[r²SCAN+rVV10] NaCaLaCl6 (P-31c): NN Ca–Cl separation = 2.73 Å, NN La–Cl separation = 2.79 Å, NN Na–Cl separation = 2.84 Å
[r2SCAN meta-GGA] SrPtGe (P2_13, #198): NN Pt–Ge separation = 2.40 Å, NN Sr–Pt separation = 3.26 Å
[r2SCAN meta-GGA] WMoC2 (Imm2): plasma frequency = 1.59 eV, rms Fermi velocity ⟨v_F²⟩^(1/2) = 5.01 ×10⁵ m/s, electrical resistivity times electron MFP = 111 ×10⁻¹⁶ Ω m², minimum unscreened plasma frequency = 1.03 eV, largest principal plasma frequency = 1.81 eV, ρ × λ (best axis) = 91.9 ×10⁻¹⁶ Ω m²
[r2SCAN meta-GGA] HfAu (P4/nmm, #129): modulus of elasticity in shear = 66.9 GPa, tensile modulus = 175 GPa, lateral contraction ratio ν = 0.31, theoretical density = 16.2 g/cm^3, K = 153 GPa, universal anisotropy index A^U = 0.83
[r2SCAN meta-GGA] La2MgAg3Sn4 (P-4m2): atomic volume = 25.0 Å3/atom
[r2SCAN meta-GGA] SrIr2As2 (P4/nmm, #129), (101) slab: E_surf = 0.84 J/m2
[r2SCAN meta-GGA] Mg3RhAu2Ga3 (P-62m, #189): mean Bader basin volume V_Bader of Mg = 5.9 Å3, mean Bader basin volume V_Bader of Rh = 22.6 Å3, mean Bader basin volume V_Bader of Au = 29.4 Å3, mean Bader basin volume V_Bader of Ga = 17.6 Å3
[r2SCAN meta-GGA] Pd8CuAuIn6 (I4/mmm), -1.5% uniaxial strain along [100]: D(E) averaged from about 0.4 eV below to about 0.4 eV above EF = 0.322 states/eV per atom, strain energy = 0.729 meV atom⁻¹, axial stress under uniaxial loading (tensile positive) = -1.117 GPa